{"formula": "TaNiCo4", "sg": "F-43m", "xc": "HSE", "volume per atom [A^3/atom]": 12.3}
{"formula": "Cd3ZnO4", "sg": "Pmn21", "case": "electrons", "xc": "r2SCAN+SOC", "remark": "The undoped crystal's own electrons and holes change the coefficient by 10 μV/K or more up to 10¹⁸ per cm³ at 600 K and up to 10¹⁹ at 900 K, and the second set's often at heavier doping and lower temperature too. Those values hang on the gap, and on giving electrons and holes the same relaxation time. r2SCAN usually makes a gap too narrow. HSE06 gives these bands a gap of 1.29 eV", "maximum power factor per unit relaxation time (PF/τ) for Seebeck magnitudes ≥ 100 μV/K at 900 K [×10¹⁰ W/(m K² s)]": 6.0}
{"formula": "Ga3AlB3N7", "sg": "R3m, #160", "case": "at 4 GPa", "xc": "GGA-PBEsol", "minimum optical phonon frequency ω_min at the Γ point (imaginary modes negative) [cm-1]": 81.59, "lattice thermal conductivity (κxx + κyy + κzz)/3 at 300 K [W/(m·K)]": 13.75, "lattice thermal conductivity parallel to c (300 K) [W/(m·K)]": 18.08}
{"formula": "Sr2Be2Al2O7", "sg": "R-3m, #166", "xc": "r2SCAN+rVV10", "min. optical phonon freq. [cm-1]": -57, "frequency of the highest optical mode at the Γ point (LO–TO splitting included) [cm-1]": 1140}